Calculated properties

1. Rb2NaCu2Br6 (space group C2/m, #12): r2SCAN+U+rVV10 E_above_hull 58 meV per atom, DOS(EF) 0.27 per eV per atom, unrenormalized Sommerfeld coefficient γ0 6.9 mJ/(mol K²), density 3.86 g/cm³
2. Ca8Al2Bi (space group Immm, #71): r²SCAN E_above_hull 112 meV per atom, crystal binding energy relative to isolated atoms 2.64 eV per atom, DOS(EF) 0.53 per eV per atom, unrenormalized Sommerfeld coefficient γ0 13.6 mJ/(mol K²), density 2.74 g/cm³, heat of formation with spin-orbit effects included -0.256 eV per atom
3. NbPt3 (space group Pmmn): r²SCAN E_above_hull 0.0 meV per atom, crystal binding energy relative to isolated atoms 6.59 eV per atom, DOS(EF) 0.56 per eV per atom, unrenormalized Sommerfeld coefficient γ0 5.28 mJ/(mol K²), density 18 g/cm³, heat of formation with spin-orbit effects included -0.702 eV per atom
4. Co4Ni15Zn (space group P4/mmm, #123): r²SCAN E_above_hull 19 meV per atom, crystal binding energy relative to isolated atoms 4.53 eV per atom, DOS(EF) 0.91 per eV per atom, unrenormalized Sommerfeld coefficient γ0 42.8 mJ/(mol K²), density 9.17 g/cm³
5. ScCoSn2 (space group Cmcm): r²SCAN E_above_hull 65 meV per atom, crystal binding energy relative to isolated atoms 4.11 eV per atom, DOS(EF) 0.39 per eV per atom, unrenormalized Sommerfeld coefficient γ0 3.72 mJ/(mol K²), density 7.46 g/cm³, heat of formation with spin-orbit effects included -0.294 eV per atom
6. Ba5Ag2 (space group C2/c, #15): r²SCAN E_above_hull 4 meV per atom, crystal binding energy relative to isolated atoms 2.42 eV per atom, DOS(EF) 1.01 per eV per atom, unrenormalized Sommerfeld coefficient γ0 16.59 mJ/(mol K²), density 4.45 g/cm³
7. MgPt2In (space group P4/mmm, #123): r²SCAN E_above_hull 20 meV per atom, crystal binding energy relative to isolated atoms 4.62 eV per atom, DOS(EF) 0.23 per eV per atom, unrenormalized Sommerfeld coefficient γ0 2.12 mJ/(mol K²), density 13.31 g/cm³, heat of formation with spin-orbit effects included -0.713 eV per atom
8. YPd3Zn2 (space group P63/mmc, #194): r²SCAN E_above_hull 14 meV per atom, crystal binding energy relative to isolated atoms 3.96 eV per atom, DOS(EF) 0.45 per eV per atom, unrenormalized Sommerfeld coefficient γ0 6.42 mJ/(mol K²), density 8.84 g/cm³